First-principles data

Compound & Symmetry & Method & Remark & Result \\
\hline
FeAl2B2 & P4/mbm & DFT (PBEsol) & - & unit cell volume 94.50 Å³; number of formula units Z 2 \\
NaBa4TlBi4 & I222 & r²SCAN+rVV10 & - & unit cell volume 807.2 Å³; number of formula units Z 2 \\
Ca2PaSi6 & R3m & r2SCAN meta-GGA & - & unit cell volume (hexagonal axes, 27 atoms) 577.3 Å³ \\
RuPb$_{8}$ & P-62m, hexagonal & DFT (PBEsol) & - & unit cell volume 247.5 Å³; number of atoms in the cell 9 \\
CuAu-type CuGaTe$_{2}$ & - & r²SCAN+rVV10 & - & unit cell volume 107.6 Å³; number of atoms in the cell 4 \\
Fe4Pt5 & I4/mmm & r2SCAN meta-GGA & - & unit cell volume 255.8 Å³; number of formula units Z 2 \\
BaAu2O4 & I41/a & r2SCAN meta-GGA & - & unit cell volume (28 atoms) 430.1 Å³ \\
Li$_{2}$SiTeO$_{6}$ & P-31c, trigonal & r²SCAN+rVV10 & - & unit cell volume 201.4 Å³; number of formula units Z 2 \\
Ag$_{2}$PdSn & P3m1, trigonal & PET-OMAD-S (machine-learned potential) & - & unit cell volume 71.98 Å³; number of formula units Z 1 \\
Na$_{2}$O & Fd-3m, cubic & r²SCAN+rVV10 & - & unit cell volume 976.8 Å³; number of formula units Z 8 \\
Zr$_{2}$TiNi$_{4}$Sb$_{4}$ & Pm, monoclinic & r2SCAN meta-GGA & - & unit cell volume (Z = 1) 201.0 Å³ \\
Bi$_{2}$Al$_{4}$O$_{8}$(O$_{2}$) & Pbam, orthorhombic & r²SCAN+rVV10 & - & unit cell volume (32 atoms) 360.0 Å³ \\
YRuBi & F-43m, cubic & SCAN & - & unit cell volume 287.8 Å³; number of atoms in the cell 12; volume per atom 23.98 Å³ \\
fcc Ag & - & r2SCAN meta-GGA & - & unit cell volume 69.13 Å³; number of atoms in the cell 4 \\
Hf2TiVO8 & Cm & r2SCAN meta-GGA & - & unit cell volume 313.1 Å³; number of atoms in the cell 24 \\
MgCd$_{2}$ZnSe$_{4}$ & I-4, tetragonal & PET-OMAD-S+D3(BJ) (machine-learned potential) & - & unit cell volume 403.9 Å³; number of atoms in the cell 16 \\
AgPdNbO$_{4}$ & Pmna, orthorhombic & r2SCAN meta-GGA & - & unit cell volume (28 atoms) 355.0 Å³ \\
FeGaSn & Pmmm, orthorhombic & DFT-LDA & not the ground state; doubtful & unit cell volume (3 atoms) 48.56 Å³; volume per atom 16.19 Å³ \\
MoV & Pm-3m, cubic & PET-OMat-S (machine-learned potential) & - & unit cell volume (Z = 1) 28.94 Å³; volume per atom 14.47 Å³ \\
TaTiNb$_{2}$O$_{8}$ & Pmmm, orthorhombic & r2SCAN meta-GGA & - & unit cell volume 138.7 Å³; number of formula units Z 1 \\
SrGaSn$_{5}$ & Cmc2$_{1}$, orthorhombic & r2SCAN meta-GGA & - & unit cell volume (Z = 4) 870.8 Å³ \\
ordered InP$_{0.5}$As$_{0.5}$ & Cm, monoclinic & DFT (PBE) & - & unit cell volume 672.2 Å³; number of atoms in the cell 24 \\
HfZr3C4 & Pm-3m & r2SCAN meta-GGA & - & unit cell volume (8 atoms) 103.4 Å³; volume per atom 12.93 Å³ \\
ZrTi$_{5}$N$_{6}$ & C2/m, monoclinic & r2SCAN meta-GGA & - & unit cell volume (24 atoms) 238.6 Å³; volume per atom 9.940 Å³ \\
C$_{6}$H$_{8}$As$_{2}$O$_{4}$ & P2$_{1}$/c, monoclinic & rVV10 & - & unit cell volume (40 atoms) 440.0 Å³ \\
Ti$_{4}$CoBi$_{2}$ & I4/mcm, tetragonal & r2SCAN meta-GGA & - & unit cell volume (Z = 4) 540.4 Å³ \\
InAlP$_{2}$ & P3m1, trigonal & DFT (PBEsol) & - & unit cell volume 91.23 Å³; number of formula units Z 1 \\
ordered InP$_{0.6}$As$_{0.4}$ & C2, monoclinic & DFT (PBEsol) & - & unit cell volume (20 atoms) 529.1 Å³ \\
ScAuV2O7 & C2 & r²SCAN-L & - & unit cell volume (22 atoms) 301.9 Å³ \\
HfZr3Pd2 & P4mm & r²SCAN+SOC & - & unit cell volume 118.9 Å³; number of formula units Z 1; volume per atom 19.82 Å³ \\
Cr$_{5}$Ta & P6/mmm, hexagonal & OFR2 & - & unit cell volume 76.75 Å³; number of atoms in the cell 6; volume per atom 12.79 Å³ \\
ordered CdTe$_{0.8}$Se$_{0.2}$ & P3m1, trigonal & r²SCANh & - & unit cell volume (20 atoms) 675.6 Å³ \\